We ran r2SCAN on Hf-Si-O-N glass (cation ratio Hf:Si = 81:19, N/(N+O) = 0.28) (remark: a learned potential made the glass) and found that its dielectric constant κ (static) is 19.143.